With r²SCAN+rVV10, we obtain for BaB2H6 [R3m] a unit-cell volume (hexagonal axes) of 298.9 Å³ and a number of atoms in the cell of 27.

Calculations on Fe6GaAl5 [Cmmm] with r2SCAN yield a unit-cell volume of 306.7 Å³ and a number of formula units Z of 2.

With PBEsol, we obtain for rutile SnO2 [P42/mnm] a unit-cell volume (Z = 2) of 73.13 Å³.

Calculations on YSbO3 [Pnma] with r²SCAN+rVV10 yield a unit-cell volume of 291.6 Å³ and a number of formula units Z of 4.

With r²SCAN+rVV10, we obtain for La12CoNi9Ir2Al12 [P31m] a unit-cell volume of 717.5 Å³ and a number of atoms in the cell of 36.

Calculations on Pb2LuTaO6 [Fm-3m] with r2SCAN yield a unit-cell volume of 570.0 Å³ and a number of formula units Z of 4.

With rev-vdW-DF2, we obtain for PtI2Br2 [Cmmm] a unit-cell volume (Z = 2) of 304.6 Å³.

Calculations on ZnO [F-43m] with rSCAN yield a unit-cell volume (Z = 4) of 94.01 Å³.

Calculations on SrPtGaSn2 [Fmm2] with HSE06 yield a unit-cell volume (Z = 4) of 484.1 Å³.

Calculations on CrWMo2C2N2 [P-3m1] with optPBE-vdW yield a unit-cell volume (Z = 2) of 159.0 Å³.

With r2SCAN, we obtain for ZrNbRu2Si2 [Pm] a unit-cell volume (Z = 3) of 274.9 Å³.

With PBE, we obtain for AuAgCo2In2 [P-6m2] (remark: not the ground state) a unit-cell volume (6 atoms) of 103.6 Å³.